First-principles data

r²SCAN run on Co7 Ni1 Si16 (space group No. 225), T = 600 K finished: Λ_median of heat-carrying phonons = 16 nm, median velocity of the phonons responsible for heat conduction = 4.1 km/s, median lifetime of heat-carrying phonons = 3.5 ps
r²SCAN run on Co3 In1 S2 Sn1 (space group No. 166), T = 300 K finished: Λ_median of heat-carrying phonons = 13 nm, median velocity of the phonons responsible for heat conduction = 2.3 km/s, median lifetime of heat-carrying phonons = 6.0 ps
r2SCAN+rVV10 run on Hg1 K2 Rb2 Sb2 (space group No. 166), T = 300 K finished: Λ_median of heat-carrying phonons = 24 nm, median velocity of the phonons responsible for heat conduction = 1.3 km/s, median lifetime of heat-carrying phonons = 16 ps
r2SCAN+rVV10 run on Ga2 Mg1 Te4 (space group No. 121), T = 300 K finished: Λ_median of heat-carrying phonons = 59 nm, median velocity of the phonons responsible for heat conduction = 1.7 km/s, median lifetime of heat-carrying phonons = 33 ps
r2SCAN+rVV10 run on Ga2 Mg2 S3 Se2 (space group No. 164), T = 300 K finished: Λ_median of heat-carrying phonons = 45 nm, median velocity of the phonons responsible for heat conduction = 2.5 km/s, median lifetime of heat-carrying phonons = 19 ps
r²SCAN run on shimazakiite-4O (calcium pyroborate), T = 300 K finished: Λ_median of heat-carrying phonons = 23 nm, median velocity of the phonons responsible for heat conduction = 3.3 km/s, median lifetime of heat-carrying phonons = 6.1 ps
r²SCAN run on orthorhombic La2TiO5, T = 300 K finished: Λ_median of heat-carrying phonons = 16 nm, median velocity of the phonons responsible for heat conduction = 2.8 km/s, median lifetime of heat-carrying phonons = 5.6 ps
r²SCAN run on barium magnesium disilicate (space group No. 113), T = 300 K finished: Λ_median of heat-carrying phonons = 45 nm, median velocity of the phonons responsible for heat conduction = 2.6 km/s, median lifetime of heat-carrying phonons = 16 ps
r²SCAN run on MoPt2-type VPt2, T = 300 K finished: Λ_median of heat-carrying phonons = 18 nm, median velocity of the phonons responsible for heat conduction = 1.9 km/s, median lifetime of heat-carrying phonons = 9.3 ps
r2SCAN+rVV10 run on Er1 K1 Te2 (space group No. 166), T = 300 K finished: Λ_median of heat-carrying phonons = 18 nm, median velocity of the phonons responsible for heat conduction = 1.4 km/s, median lifetime of heat-carrying phonons = 13 ps
r2SCAN+U run on MgMo2O4 (space group Fd-3m), at 300 K finished: Λ_median of heat-carrying phonons = 180 nm, median velocity of the phonons responsible for heat conduction = 3.1 km/s, median lifetime of heat-carrying phonons = 48 ps
r2SCAN+U run on orthorhombic perovskite terbium cobaltite, T = 300 K finished: Λ_median of heat-carrying phonons = 75 nm, median velocity of the phonons responsible for heat conduction = 3.2 km/s, median lifetime of heat-carrying phonons = 21 ps
r2SCAN+U run on layered Li2MnO3 (space group C2/m), at 600 K finished: Λ_median of heat-carrying phonons = 11 nm, median velocity of the phonons responsible for heat conduction = 5.0 km/s, median lifetime of heat-carrying phonons = 1.9 ps
r²SCAN run on BaLu2S4 (space group Pnma), at 600 K finished: Λ_median of heat-carrying phonons = 23 nm, median velocity of the phonons responsible for heat conduction = 2.2 km/s, median lifetime of heat-carrying phonons = 9.6 ps
r2SCAN+rVV10 run on La1 Na1 Pb2 S4 (space group No. 139), T = 300 K finished: Λ_median of heat-carrying phonons = 9.8 nm, median velocity of the phonons responsible for heat conduction = 1.7 km/s, median lifetime of heat-carrying phonons = 6.2 ps
r²SCAN run on gadolinium oxide (space group No. 167), T = 600 K finished: Λ_median of heat-carrying phonons = 39 nm, median velocity of the phonons responsible for heat conduction = 2.6 km/s, median lifetime of heat-carrying phonons = 12 ps
r2SCAN+rVV10 run on BaP (space group Pbca), at 600 K finished: Λ_median of heat-carrying phonons = 12 nm, median velocity of the phonons responsible for heat conduction = 1.8 km/s, median lifetime of heat-carrying phonons = 6.6 ps
r²SCAN run on Tm2ZnS4 (space group Pnma), at 300 K finished: Λ_median of heat-carrying phonons = 130 nm, median velocity of the phonons responsible for heat conduction = 2.2 km/s, median lifetime of heat-carrying phonons = 54 ps
r2SCAN+rVV10 run on BaIBr (space group Pnma), at 300 K finished: Λ_median of heat-carrying phonons = 10 nm, median velocity of the phonons responsible for heat conduction = 1.5 km/s, median lifetime of heat-carrying phonons = 6.3 ps
r2SCAN+rVV10 run on barium thiosilicate (space group No. 62), T = 300 K finished: Λ_median of heat-carrying phonons = 5.2 nm, median velocity of the phonons responsible for heat conduction = 1.7 km/s, median lifetime of heat-carrying phonons = 3.0 ps
r²SCAN run on paramelaconite (Cu4O3), T = 300 K finished: Λ_median of heat-carrying phonons = 51 nm, median velocity of the phonons responsible for heat conduction = 2.1 km/s, median lifetime of heat-carrying phonons = 20 ps
r2SCAN+U run on Mn1 Ni1 O6 Ti2 (space group No. 146), T = 300 K finished: Λ_median of heat-carrying phonons = 58 nm, median velocity of the phonons responsible for heat conduction = 4.0 km/s, median lifetime of heat-carrying phonons = 11 ps
r²SCAN run on In2TeO6 (space group P321), at 300 K finished: Λ_median of heat-carrying phonons = 96 nm, median velocity of the phonons responsible for heat conduction = 3.0 km/s, median lifetime of heat-carrying phonons = 26 ps
r2SCAN+rVV10 run on RhSb3S8 (space group R-3m), at 600 K finished: Λ_median of heat-carrying phonons = 21 nm, median velocity of the phonons responsible for heat conduction = 2.5 km/s, median lifetime of heat-carrying phonons = 6.5 ps
r²SCAN run on F5 Mg4 N1 (space group No. 12), T = 300 K finished: Λ_median of heat-carrying phonons = 2.8 nm, median velocity of the phonons responsible for heat conduction = 2.9 km/s, median lifetime of heat-carrying phonons = 0.90 ps
r²SCAN run on La4CuO7 (space group C2/m), at 300 K finished: Λ_median of heat-carrying phonons = 25 nm, median velocity of the phonons responsible for heat conduction = 2.9 km/s, median lifetime of heat-carrying phonons = 8.8 ps
r2SCAN+U run on Ba4 Mn3 O10 (space group No. 64), T = 600 K finished: Λ_median of heat-carrying phonons = 10 nm, median velocity of the phonons responsible for heat conduction = 2.6 km/s, median lifetime of heat-carrying phonons = 4.0 ps
r²SCAN run on Bi1 O6 Pt1 Sc1 (space group No. 102), T = 300 K finished: Λ_median of heat-carrying phonons = 78 nm, median velocity of the phonons responsible for heat conduction = 3.0 km/s, median lifetime of heat-carrying phonons = 24 ps
r2SCAN+U run on Ba2 Fe2 O13 Ti4 (space group No. 12), T = 300 K finished: Λ_median of heat-carrying phonons = 27 nm, median velocity of the phonons responsible for heat conduction = 3.1 km/s, median lifetime of heat-carrying phonons = 8.6 ps
r²SCAN run on K1 S1 Sc1 Se1 (space group No. 160), T = 600 K finished: Λ_median of heat-carrying phonons = 7.0 nm, median velocity of the phonons responsible for heat conduction = 2.5 km/s, median lifetime of heat-carrying phonons = 2.8 ps
r²SCAN run on α-yttrium disilicate, T = 600 K finished: Λ_median of heat-carrying phonons = 3.2 nm, median velocity of the phonons responsible for heat conduction = 2.6 km/s, median lifetime of heat-carrying phonons = 1.2 ps
r2SCAN+U run on H1 Mn1 Ni1 O3 (space group No. 36), T = 300 K finished: Λ_median of heat-carrying phonons = 41 nm, median velocity of the phonons responsible for heat conduction = 3.6 km/s, median lifetime of heat-carrying phonons = 11 ps